DFT results

Within GGA-PBEsol, As3 Ga7 Sb4 (space group R3, #146) is found to have a unit cell volume (hexagonal axes) of 1088 Å³, a number of formula units Z of 3 and a volume per atom of 25.90 Å³.
Within r²SCAN, Au1 Sr1 Ta3 (space group Pmma, #51) is found to have a unit-cell volume of 1840 Å³ and a number of atoms in the cell of 80.
Within HSE06+D3(BJ), ZnSe2C2O6F6 (space group R-3) is found to have a cell volume (hexagonal axes) of 730.5 Å³ and a number of atoms in the cell of 51.
Within CHGNet 0.3.0 (machine-learned potential), kotulskite (PdTe) is found to have a cell volume (Z = 2) of 87.99 Å³ and a volume per atom of 22.00 Å³.
Within r²SCAN, Rh6Zn5Ge (space group Cmmm) is found to have a unit cell volume of 319.4 Å³ and a number of formula units Z of 2.
Rh1 W1 (space group P4/mmm, #123) was studied in r²SCAN, where its conventional cell volume (2 atoms) equals 29.24 Å³ and its volume per atom equals 14.62 Å³.
Within GGA-PBEsol, Ag1 Au1 Bi2 Sn6 (space group C2, #5) is found to have a cell volume V of 519.8 Å³ and a number of formula units Z of 2.
rock-salt PbSe (space group Fm-3m, #225) was studied in AM05, where its cell volume (8 atoms) equals 230.0 Å³.